Simulation summary

DFT-r2SCAN predicts that BaBiLaTe (P4/mmm, tetragonal) has a volume of the conventional unit cell (4 atoms) of 160.1 Å³.
PET-MAD-S 1.6 (machine-learned potential) gives ordered Sn<sub>0.5</sub>Si<sub>0.5</sub>O<sub>2</sub> (Cmmm, orthorhombic) a cell volume V of 118.5 Å³ and a number of atoms in the cell of 12.
optB86b-vdW gives B<sub>2</sub>CaO<sub>6</sub>Si (R-3, rhombohedral) a unit cell volume (hexagonal axes, 30 atoms) of 284.8 Å³ and a volume per atom of 9.494 Å³.
DFT-PBEsol predicts that langasite-type Al<sub>3</sub>O<sub>14</sub>Si<sub>2</sub>Sr<sub>3</sub>Ta has a unit cell volume (23 atoms) of 291.3 Å³.
DFT-r2SCAN gives Al<sub>2</sub>S<sub>6</sub>Sr<sub>3</sub> (Pbam, orthorhombic) a unit cell volume (Z = 2) of 545.4 Å³.
DFT-PBEsol gives MnPbPd<sub>2</sub> (Fm-3m, cubic) a volume of the unit cell of 266.1 Å³ and a number of formula units Z of 4.
r²SCAN+rVV10 predicts that Bi<sub>3</sub>Ce<sub>2</sub>Pb<sub>3</sub> (Pmmm, orthorhombic) has a unit-cell volume (8 atoms) of 238.1 Å³.
DFT-r2SCAN gives F6 K1 Rb2 Y1 (P2₁/c, #14) a unit cell volume (20 atoms) of 394.8 Å³.